Simulation summary

## Cs$_3$LiMoWO$_8$ (space group P3m1)
DFT (PBEsol) results
m$_e$*: 2.72 m_0

## La$_2$MgPd$_3$Ga$_4$ (space group P$\bar{4}$m2)
r2SCAN meta-GGA results
main component V$_{zz}$ of the EFG tensor at La: 8.03 ×10²¹ V/m²
electric field gradient asymmetry η at the lanthanum nucleus: 0.14
La quadrupolar coupling magnitude: 40.0 MHz
frequency of the uppermost La NQR line: 8.55 MHz
main component V$_{zz}$ of the EFG tensor at Mg: -0.44 ×10²¹ V/m²
electric field gradient asymmetry η at the magnesium nucleus: 0.00

## TaSbO5 (space group C2/c), holes
HSE06 + SOC results
maximum power factor per unit relaxation time (PF/τ) at 300 K: 6.3 ×10¹⁰ W/(m K² s)
maximum power factor per unit relaxation time (PF/τ) at 600 K: 20 ×10¹⁰ W/(m K² s)
maximum power factor per unit relaxation time (PF/τ) at 900 K: 32 ×10¹⁰ W/(m K² s)

## Co$_3$AgCu$_4$ (space group Pmm2)
EAM (force field) results
bulk elastic modulus: 126 GPa